Computed values

r2SCAN run on ZrPdCuSi2 (I-4m2), dilute B solute on Si's site finished: solution energy at the solubility limit = 1.20 eV, change in volume on solute incorporation = -8.5 Å³ per solute atom
r2SCAN+rVV10 run on orthorhombic CaCl2·H2O (Pnma, No. 62) finished: calculated minimum direct band gap = 5.78 eV
r2SCAN run on tetragonal ditantalum silicide (Ta2Si) (I4/mcm, No. 140), -2.4% biaxial strain in the (110) plane finished: volume per atom = 15.5 Å^3/atom
r2SCAN run on (010) orthorhombic Zr2CuSi4 surface (Cmcm, No. 63), outermost layer Si, subsurface Zr finished: E_surf = 1.80 J m⁻²
r2SCAN+D3(BJ) run on α-gallium oxide (R-3c, No. 167), substitutional arsenic impurity at the oxygen site (AsO), 1 in 24 finished: calculated largest gap near E_F = 0.822 eV, calculated energy separation between the highest filled and lowest empty states = 0.822 eV; vs experiment: undoped Ga2O3 (α, corundum, R-3c): band gap = 5.1 eV
r2SCAN run on tetragonal Ni4AuAl5 (P4/mmm, No. 123) finished: orbital-resolved DOS at E_F for Ni 3d (eV⁻¹ per Ni atom) = 0.41, orbital-resolved DOS at E_F for Au 5d (eV⁻¹ per Au atom) = 0.067, orbital-resolved DOS at E_F for Al 3p (eV⁻¹ per Al atom) = 0.22
PBEsol+SOC run on hexagonal MgAu2Ga (P63/mmc, No. 194) finished: unscreened plasma energy ħω_pl = 6.1 eV, square root of the mean-square Fermi velocity = 1.07 ×10⁶ m/s, ω_log = 10 meV, Allen–Dynes root-mean-square phonon frequency ω_2 = 14 meV, λ⟨ω²⟩ = 58 meV², phonon energy at 50% of the integrated e-ph coupling strength λ = 9.0 meV
r2SCAN run on (10-11) hexagonal TiBeB surface (P63/mmc, No. 194) finished: E_surf = 2.91 J m⁻²
HSE06 run on β-Al2TiO5 (Cmcm), N on O's site, site 4c at 0 0.24 0.25 finished: ε(3+/2+) − E_v = 0.39 eV, E_c − ε(3+/2+) = 4.36 eV
r2SCAN+rVV10 run on monoclinic TlRuCl6 (C2/c, No. 15) finished: total magnetic moment per atom = 0.00 μB per atom
r2SCAN run on monoclinic TaIrSi (P21/m, No. 11) finished: average imaginary part of the interband relative permittivity (800–2500 nm) = 23
the study of adsorption in BEEF-vdW (on RPBE's structures) run on (010) orthorhombic Ti5C4N surface (Cmcm, No. 63) finished: BEEF-vdW ensemble spread of the H* binding energy = 0.10 eV
r2SCAN run on InAl2F9 (P321), at 300 K finished: median free path ℓ of the phonons that carry heat = 14 nm, median velocity of the phonons responsible for heat conduction = 2.8 km s⁻¹, median heat-carrier lifetime = 4.3 ps
r2SCAN run on tetragonal Mo2Ge (P4/nmm, No. 129), on the lattice of Ti2Ge finished: lowest q = 0 optical phonon frequency ν_opt (minus sign if imaginary) = 100.1 cm^-1
r2SCAN run on ScPd6Zn5 (Cmmm) finished: C11 = 205 GPa, C12 = 124 GPa, C13 = 132 GPa, C22 = 206 GPa, C23 = 131 GPa, C33 = 182 GPa
r2SCAN+rVV10 run on Rb2H4TeO6 (C2/c) finished: volume per atom = 13.8 Å^3/atom